Q: What does r²SCAN with spin–orbit coupling give for electrons in the conduction band of tetragonal AgZn2InTe4 (I-42m, No. 121)?
A: The Seebeck coefficient at 300 K and a carrier concentration of 1e+18 cm⁻³ is -197 μV K⁻¹, the Seebeck coefficient at 300 K and a carrier concentration of 1e+19 cm⁻³ is -65 μV K⁻¹ and the Seebeck coefficient at 300 K and a carrier concentration of 1e+20 cm⁻³ is -27 μV K⁻¹.